Simulation summary

Calculations on HfZr2RhAu2Al3 (Amm2) with r2SCAN meta-GGA yield a Hf 5d orbital occupancy per atom of 2.9, an EF-referenced center of mass of the occupied Hf 5d partial DOS of -2.38 eV, a Zr 4d orbital occupancy per atom of 3.0, an EF-referenced center of mass of the occupied Zr 4d partial DOS of -2.12 eV, a Rh 4d orbital occupancy per atom of 8.4 and an EF-referenced center of mass of the occupied Rh 4d partial DOS of -3.09 eV. With HSE06 hybrid DFT, we obtain for Sr2Sn(OH)8(010) (P2_1/c) (H termination above O, from the bulk band edges) a valence band maximum below the vacuum level of 6.84 eV.